First-principles data

compound; symmetry; case; theory; remark; E_f [eV]
SnZr2; I4/mcm, #140; neutral V_Zr, 24-atom supercell, Zr-rich conditions; DFT-r2SCAN; -; 3.31
inverse spinel nickel aluminate; Imma, #74; neutral V_Ni, Ni-rich limit; r²SCAN+U; -; 4.60
HgIn2S4; I41/amd; neutral In vacancy, 28-atom cell, from the pure elements; DFT-HSE06; doubtful: it includes the strain energy of another functional's geometry; 6.55
wurtzite-derived Mg2PN3; -; neutral V_P, P-rich limit; DFT-r2SCAN; -; 9.37
NaRbTeBr6; P312, #149; neutral Rb_i, 27 atoms per supercell, pure elements as reference; WC; doubtful: it includes the strain energy of another functional's geometry; -1.59
AgInTe2 (silver indium telluride); I-42d, #122; neutral V_Te, Te-rich limit; r²SCAN+rVV10; -; 2.15
MgHf2Ga9; P4/mmm; neutral Hf vacancy, 24-atom cell, from the pure elements; PET-OMAD-S (machine-learned potential); -; 1.52
Ga6ZnHf; P4/mmm, #123; neutral Zn_Hf, 32 atoms per supercell, pure elements as reference; DFT-r2SCAN; -; 2.29